First-principles data

Task: estimate the HSE06 result for the (210) surface of CdZn7Se8 (F-43m) (ending in Se (out of 3 Se) over Se, from the bulk band edges).
Answer: surface IP 6.74 eV

Q: What does PBEsol give for the (110) facet of orthorhombic InLaOSe2 (Aem2) (d_slab = 10.6 Å)?
A: The surface IP is 5.34 eV.

Q: What does HSE06 give for the (101) facet of tetragonal MoLa3N5 (I4/mcm) (terminated by half a layer of N, with La beneath, from the bulk band edges)?
A: The surface IP is 4.23 eV.

Task: estimate the r2SCAN result for the (110) facet of cubic Be4SiP4 (P-43m).
Answer: surface IP 5.24 eV

Q: What does r2SCAN give for the (010) facet of monoclinic NaCaBe2B2O6F (Cc) (terminated by Be2O (out of Be2B2O2), with F, O, O, B2O (out of Be2B2O2) and O beneath, from the bulk band edges)?
A: The surface IP is 7.08 eV.

Task: estimate the r2SCAN result for the (001) facet of orthorhombic Cu2SrO3 (Cmmm) (terminated by half a layer of Sr, with Cu2O3 beneath, from the bulk band edges).
Answer: surface IP 2.02 eV

Q: What does r2SCAN+U give for the (11-1) facet of monoclinic NiZnP4O12 (C2/c) (terminated by half a layer of O, with Zn (out of ZnO), O, PO, O, O, O, PO, P (out of PO) and O beneath, from the bulk band edges)?
A: The surface IP is 9.43 eV.

Task: estimate the HSE06 result for the (010) facet of orthorhombic CuGeNO (Pmc21) (d_slab = 13.5 Å).
Answer: surface IP 6.42 eV

Task: estimate the r2SCAN result for the (010) surface of Hg4ZnSe4Te (Imm2) (8.7 Å film).
Answer: surface IP 5.29 eV

Q: What does r2SCAN+rVV10 give for the (010) facet of monoclinic P4O7Se (P21/c)?
A: The surface IP is 6.92 eV.

Experimentally, Zn2SnO4 (Fd-3m) has a surface ionisation energy of 7.94 eV.
Task: estimate the LDA result for the (110) surface of Zn2SnO4 (Cmmm) (14.4 Å film).
Answer: surface IP 6.91 eV

Task: estimate the r2SCAN result for the (210) facet of orthorhombic SnB4S7 (Pmn21) (S-terminated, with BS and S beneath, from the bulk band edges).
Answer: surface IP 5.87 eV

Q: What does HSE06 give for the (001) facet of orthorhombic CuNdSrS3 (Pnma) (Sr-terminated, with S beneath, from the bulk band edges) (remark: 4f levels left out)?
A: The surface IP is 3.69 eV.

Task: estimate the HSE06 result for the (100) surface of SrS3 (Aea2) (ending in S over SrS, from the bulk band edges).
Answer: surface IP 4.90 eV

Q: What does HSE06 give for the (100) facet of orthorhombic CuYS2 (Pnma) (CuS-terminated, with Y beneath, from the bulk band edges)?
A: The surface IP is 6.77 eV.

Q: What does HSE06 give for the (10-12) facet of trigonal Ag2SrBaP2 (P-3m1) (P-terminated, with Ag beneath, from the bulk band edges)?
A: The surface IP is 3.05 eV.

Task: estimate the HSE06 result for the (001) facet of orthorhombic Mg7Ba6F26 (Immm) (Mg-terminated, with 4 F and 3 Ba beneath, from the bulk band edges).
Answer: surface IP 9.35 eV

Q: What does PBEsol give for the (100) facet of monoclinic Ga2Ag2SSe3 (C2) (d_slab = 16.3 Å)?
A: The surface IP is 6.05 eV.

Task: estimate the r2SCAN result for the (11-1) facet of monoclinic MoSrBa2O6 (C2/m) (O-terminated, with SrMoO2 beneath, from the bulk band edges).
Answer: surface IP 5.45 eV

Task: estimate the HSE06 result for the (100) surface of Cs2GeCl5Br (I4mm) (11.0 Å film).
Answer: surface IP 7.54 eV

Task: estimate the r2SCAN+rVV10 result for the (100) facet of rock-salt SrSe (Fm-3m) (SrSe-terminated, with SrSe beneath, from the bulk band edges).
Answer: surface IP 4.82 eV

Task: estimate the r2SCAN result for the (110) facet of tetragonal CuCsO (I4/mmm).
Answer: surface IP 2.20 eV

Task: estimate the SG4 result for the (11-20) facet of hexagonal ScKO2 (P63/mmc) (d_slab = 8.0 Å).
Answer: surface IP 3.05 eV

Task: estimate the HLE17 result for the (010) facet of monoclinic TlHClBr (Cm) (d_slab = 12.5 Å).
Answer: surface IP 7.22 eV